crystal, space group, method, electron–phonon coupling constant times mean square phonon energy in r2SCAN [meV²], ω_log (r2SCAN) [meV]
LiPrTe, I4/mmm, r²SCAN, 87, 13.8